First-principles data

r²SCAN gives tetragonal WO3 (P4/ncc) a me* (DOS) of 1.5 m_0, an effective density of states in the conduction band at 300 K of 4.6e+19 per cm³, an energy separation between the two lowest conduction bands of 0.00 eV, a hole effective mass mh* of 2.5 m_0, a DOS effective mass m*_DOS (holes) of 12 m_0 and a Nv at 300 K of 1e+21 per cm³.
r²SCAN gives the Ti-Pd-Pb compound TiPdPb (F-43m) a me* (DOS) of 2.3 m_0, an effective density of states in the conduction band at 300 K of 8.7e+19 per cm³, an energy separation between the two lowest conduction bands of 0.33 eV, a hole effective mass mh* of 1.2 m_0, a DOS effective mass m*_DOS (holes) of 3.4 m_0 and a Nv at 300 K of 1.6e+20 per cm³.
r²SCAN+rVV10 gives Rb3LiSe2 (Ibam) a me* (DOS) of 0.32 m_0, an effective density of states in the conduction band at 300 K of 4.5e+18 per cm³, an energy separation between the two lowest conduction bands of 1.39 eV, a hole effective mass mh* of 2.6 m_0, a DOS effective mass m*_DOS (holes) of 6.4 m_0 and a Nv at 300 K of 4e+20 per cm³.
r²SCAN predicts that Ce2Cu2O2TeSe (P4mm) has a me* (DOS) of 1.2 m_0, an effective density of states in the conduction band at 300 K of 3.4e+19 per cm³, a splitting between the lowest CB and the next like-spin CB of 0.15 eV, an energy of the opposite-spin conduction band minimum above the CBM of 0.48 eV, a hole effective mass mh* of 13 m_0 and a DOS effective mass m*_DOS (holes) of 5.5 m_0.
r²SCAN gives rubidium potassium uranium oxide (RbKUO4) (I4mm) a me* (DOS) of 35 m_0, an effective density of states in the conduction band at 300 K of 5.3e+21 per cm³, an energy separation between the two lowest conduction bands of 0.10 eV, a hole effective mass mh* of 4.2 m_0, a DOS effective mass m*_DOS (holes) of 3.8 m_0 and a Nv at 300 K of 1.9e+20 per cm³.
r²SCAN predicts that calcium vanadium oxide (Ca10V6O25) (P-6) has a me* (DOS) of 14 m_0, an effective density of states in the conduction band at 300 K of 1.3e+21 per cm³, an energy separation between the two lowest conduction bands of 0.02 eV, a hole effective mass mh* of 34 m_0, a DOS effective mass m*_DOS (holes) of 15 m_0 and a Nv at 300 K of 1.4e+21 per cm³.
r²SCAN+rVV10 predicts that C14H20N2S2 (P21/c) has a me* (DOS) of 3.6 m_0, an effective density of states in the conduction band at 300 K of 1.7e+20 per cm³, an energy separation between the two lowest conduction bands of 0.09 eV, a hole effective mass mh* of 5.7 m_0, a DOS effective mass m*_DOS (holes) of 7.1 m_0 and a Nv at 300 K of 4.7e+20 per cm³.
r²SCAN predicts that Ho2Be2SiO7 (P-421m) has a me* (DOS) of 0.60 m_0, an effective density of states in the conduction band at 300 K of 1.2e+19 per cm³, an energy separation between the two lowest conduction bands of 0.65 eV, a hole effective mass mh* of 6.6 m_0, a DOS effective mass m*_DOS (holes) of 11 m_0 and a Nv at 300 K of 8.7e+20 per cm³.
r²SCAN gives barium calcium silver phosphide (BaCaAg2P2) (P-3m1) a me* (DOS) of 1.5 m_0, an effective density of states in the conduction band at 300 K of 4.5e+19 per cm³, an energy separation between the two lowest conduction bands of 0.60 eV, a hole effective mass mh* of 0.20 m_0, a DOS effective mass m*_DOS (holes) of 0.39 m_0 and a Nv at 300 K of 6.2e+18 per cm³.
r²SCAN+rVV10 predicts that potassium aluminum bromide (K2AlBr5) (I4mm) has a me* (DOS) of 0.48 m_0, an effective density of states in the conduction band at 300 K of 8.4e+18 per cm³, an energy separation between the two lowest conduction bands of 1.21 eV, a hole effective mass mh* of 2.7 m_0, a DOS effective mass m*_DOS (holes) of 3.8 m_0 and a Nv at 300 K of 1.9e+20 per cm³.
r²SCAN gives thallium mercury ruthenium oxide (TlHgRu2O8) (C2/m) a me* (DOS) of 3.6 m_0, an effective density of states in the conduction band at 300 K of 1.7e+20 per cm³, a splitting between the lowest CB and the next like-spin CB of 0.13 eV, a hole effective mass mh* of 2.1 m_0, a DOS effective mass m*_DOS (holes) of 3.4 m_0 and a Nv at 300 K of 1.6e+20 per cm³.
r²SCAN+U gives rutile FeF2 a me* (DOS) of 0.53 m_0, an effective density of states in the conduction band at 300 K of 9.7e+18 per cm³, a splitting between the lowest CB and the next like-spin CB of 0.65 eV, a hole effective mass mh* of 37 m_0, a DOS effective mass m*_DOS (holes) of 36 m_0 and a Nv at 300 K of 5.5e+21 per cm³.
r²SCAN gives potassium titanium oxide (K2Ti2O5) (C2/m) a me* (DOS) of 4.6 m_0, an effective density of states in the conduction band at 300 K of 2.5e+20 per cm³, an energy separation between the two lowest conduction bands of 1.09 eV, a hole effective mass mh* of 3.6 m_0, a DOS effective mass m*_DOS (holes) of 4.1 m_0 and a Nv at 300 K of 2.1e+20 per cm³.
r²SCAN gives potassium praseodymium holmium oxide (K3Pr2HoO6) (C2/m) a me* (DOS) of 1.3 m_0, an effective density of states in the conduction band at 300 K of 3.9e+19 per cm³, an energy separation between the two lowest conduction bands of 0.62 eV, a hole effective mass mh* of 4.5 m_0, a DOS effective mass m*_DOS (holes) of 9.3 m_0 and a Nv at 300 K of 7.1e+20 per cm³.
r²SCAN+U gives Ni3Ti3Te2O16 (Cm) a me* (DOS) of 6.6 m_0, an effective density of states in the conduction band at 300 K of 4.2e+20 per cm³, a splitting between the lowest CB and the next like-spin CB of 0.25 eV, an energy of the opposite-spin conduction band minimum above the CBM of 1.64 eV, a hole effective mass mh* of 3.8 m_0 and a DOS effective mass m*_DOS (holes) of 4.2 m_0.
r²SCAN gives ThHfN2Te (P21/m) a me* (DOS) of 1.7 m_0, an effective density of states in the conduction band at 300 K of 5.4e+19 per cm³, an energy separation between the two lowest conduction bands of 0.00 eV, a hole effective mass mh* of 0.65 m_0, a DOS effective mass m*_DOS (holes) of 1.3 m_0 and a Nv at 300 K of 3.7e+19 per cm³.
r²SCAN predicts that Bi2(SeO3)3 (P21/c) has a me* (DOS) of 4.5 m_0, an effective density of states in the conduction band at 300 K of 2.4e+20 per cm³, an energy separation between the two lowest conduction bands of 0.00 eV, a hole effective mass mh* of 12 m_0, a DOS effective mass m*_DOS (holes) of 8.7 m_0 and a Nv at 300 K of 6.5e+20 per cm³.
r²SCAN+rVV10 gives Cs3BiSe3 (P213) a me* (DOS) of 8.2 m_0, an effective density of states in the conduction band at 300 K of 5.9e+20 per cm³, an energy separation between the two lowest conduction bands of 0.00 eV, a hole effective mass mh* of 14 m_0, a DOS effective mass m*_DOS (holes) of 15 m_0 and a Nv at 300 K of 1.5e+21 per cm³.
r²SCAN+rVV10 predicts that Cs2ZnPo2 (Ibam) has a me* (DOS) of 0.19 m_0, an effective density of states in the conduction band at 300 K of 2.1e+18 per cm³, an energy separation between the two lowest conduction bands of 0.95 eV, a hole effective mass mh* of 1.4 m_0, a DOS effective mass m*_DOS (holes) of 4.3 m_0 and a Nv at 300 K of 2.2e+20 per cm³.
r²SCAN+rVV10 predicts that potassium erbium yttrium sulfide (K3Er2YS6) (C2/m) has a me* (DOS) of 1.4 m_0, an effective density of states in the conduction band at 300 K of 4.1e+19 per cm³, an energy separation between the two lowest conduction bands of 0.49 eV, a hole effective mass mh* of 0.87 m_0, a DOS effective mass m*_DOS (holes) of 1.7 m_0 and a Nv at 300 K of 5.4e+19 per cm³.
r²SCAN predicts that sodium lithium fluoride (Na3LiF4) (Cmmm) has a me* (DOS) of 0.62 m_0, an effective density of states in the conduction band at 300 K of 1.2e+19 per cm³, an energy separation between the two lowest conduction bands of 3.64 eV, a hole effective mass mh* of 6.7 m_0, a DOS effective mass m*_DOS (holes) of 12 m_0 and a Nv at 300 K of 9.9e+20 per cm³.
r²SCAN+rVV10 predicts that Cs4Re6(CN)4S9 (P-1) has a me* (DOS) of 4.4 m_0, an effective density of states in the conduction band at 300 K of 2.3e+20 per cm³, an energy separation between the two lowest conduction bands of 0.00 eV, a hole effective mass mh* of 1.8 m_0, a DOS effective mass m*_DOS (holes) of 3.4 m_0 and a Nv at 300 K of 1.6e+20 per cm³.
r²SCAN+rVV10 predicts that C18H8F2S2 (P21/c) has a me* (DOS) of 4.2 m_0, an effective density of states in the conduction band at 300 K of 2.2e+20 per cm³, an energy separation between the two lowest conduction bands of 0.00 eV, a hole effective mass mh* of 5.1 m_0, a DOS effective mass m*_DOS (holes) of 3.9 m_0 and a Nv at 300 K of 1.9e+20 per cm³.
r²SCAN+rVV10 gives rubidium neodymium actinium sulfide (Rb3Nd2AcS6) (C2/m) a me* (DOS) of 1.2 m_0, an effective density of states in the conduction band at 300 K of 3.4e+19 per cm³, an energy separation between the two lowest conduction bands of 0.41 eV, a hole effective mass mh* of 1.3 m_0, a DOS effective mass m*_DOS (holes) of 2.2 m_0 and a Nv at 300 K of 8.1e+19 per cm³.
r²SCAN predicts that K3CaHP2O8 (C2/m) has a me* (DOS) of 0.52 m_0, an effective density of states in the conduction band at 300 K of 9.4e+18 per cm³, an energy separation between the two lowest conduction bands of 1.29 eV, a hole effective mass mh* of 3.7 m_0, a DOS effective mass m*_DOS (holes) of 5.5 m_0 and a Nv at 300 K of 3.3e+20 per cm³.
r²SCAN predicts that Tl2PaSbO6 (Fm-3m) has a me* (DOS) of 19 m_0, an effective density of states in the conduction band at 300 K of 2e+21 per cm³, an energy separation between the two lowest conduction bands of 0.20 eV, a hole effective mass mh* of 0.61 m_0, a DOS effective mass m*_DOS (holes) of 1.9 m_0 and a Nv at 300 K of 6.4e+19 per cm³.
r²SCAN predicts that potassium magnesium hydride (K3MgH5) (I4/mcm) has a me* (DOS) of 2.1 m_0, an effective density of states in the conduction band at 300 K of 7.5e+19 per cm³, an energy separation between the two lowest conduction bands of 0.03 eV, a hole effective mass mh* of 3.5 m_0, a DOS effective mass m*_DOS (holes) of 3.2 m_0 and a Nv at 300 K of 1.4e+20 per cm³.
r²SCAN+U+rVV10 predicts that thallium barium iron bromide (TlBaFe2Br8) (P1) has a me* (DOS) of 14 m_0, an effective density of states in the conduction band at 300 K of 1.4e+21 per cm³, a splitting between the lowest CB and the next like-spin CB of 0.02 eV, a hole effective mass mh* of 25 m_0, a DOS effective mass m*_DOS (holes) of 9.9 m_0 and a Nv at 300 K of 7.9e+20 per cm³.
r²SCAN+rVV10 predicts that C16H20INO2 (P-1) has a me* (DOS) of 12 m_0, an effective density of states in the conduction band at 300 K of 1e+21 per cm³, an energy separation between the two lowest conduction bands of 0.10 eV, a hole effective mass mh* of 6.3 m_0, a DOS effective mass m*_DOS (holes) of 7.3 m_0 and a Nv at 300 K of 4.9e+20 per cm³.
r²SCAN+rVV10 gives C8H24InPSi2 (P-1) a me* (DOS) of 0.56 m_0, an effective density of states in the conduction band at 300 K of 1.1e+19 per cm³, an energy separation between the two lowest conduction bands of 0.19 eV, a hole effective mass mh* of 17 m_0, a DOS effective mass m*_DOS (holes) of 9.5 m_0 and a Nv at 300 K of 7.4e+20 per cm³.
r²SCAN+U predicts that Ni2CoMn3(PO4)6 (P1) has a me* (DOS) of 4.3 m_0, an effective density of states in the conduction band at 300 K of 2.2e+20 per cm³, a splitting between the lowest CB and the next like-spin CB of 0.03 eV, an energy of the opposite-spin conduction band minimum above the CBM of 0.35 eV, a hole effective mass mh* of 3.1 m_0 and a DOS effective mass m*_DOS (holes) of 3.7 m_0.
r²SCAN predicts that CuNO3 (R-3c) has a me* (DOS) of 3.4 m_0, an effective density of states in the conduction band at 300 K of 1.6e+20 per cm³, an energy separation between the two lowest conduction bands of 0.00 eV, a hole effective mass mh* of 2.7 m_0, a DOS effective mass m*_DOS (holes) of 4.1 m_0 and a Nv at 300 K of 2.1e+20 per cm³.